Simulation summary

When Ca$_{2}$ZnSb$_{2}$ (Cmc2$_{1}$) is calculated with r2SCAN+SOC (remark: The undoped crystal's own electrons and holes change the coefficient by 10 μV/K or more up to 10¹⁸ per cm³ at 600 K and up to 10¹⁹ at 900 K, and the second set's often at heavier doping and lower temperature too. Those values, of which some even have their sign reversed, hang on the gap, and on giving electrons and holes the same relaxation time. r2SCAN usually makes a gap too narrow. HSE06 gives these bands a gap of 0.49 eV), the relaxation-time-normalized electrical conductivity of the undoped crystal parallel to the a axis at room temperature is 0.0031 ×10¹⁸ per Ω m s, the relaxation-time-normalized electrical conductivity of the undoped crystal parallel to the a axis at 600 K is 0.22 ×10¹⁸ per Ω m s, the relaxation-time-normalized electrical conductivity of the undoped crystal parallel to the a axis at 900 K is 1.2 ×10¹⁸ per Ω m s, the intrinsic b-axis conductivity per unit relaxation time (σ$_{b}$/τ) at T = 600 K is 0.078 ×10¹⁸ per Ω m s and the intrinsic b-axis conductivity per unit relaxation time (σ$_{b}$/τ) at T = 900 K is 0.39 ×10¹⁸ per Ω m s.
We ran r2SCAN+rVV10 on amorphous La–Y–O–N (24.7 at.% La, 18.7 at.% Y, 39.6 at.% O and 17 at.% N) (remark: a learned potential made the glass) and found that its density is 5.698 g/cm³, its E is 72.567 GPa, its mean coordination of the cations is 5.563, its average bond length d$_{avg}$ is 2.398 Å and its E$_{form}$ is -2.951 eV/atom.